hybrid DFT (HSE06) run on monoclinic Al2Ge2O7 (#15) finished: magnetic moment per formula unit = 0.00 μB
BEEF-vdW run on tetragonal LaMn2In2B (#123) (remark: another spin order may be lower) finished: net magnetic moment = 4.42 μB/formula unit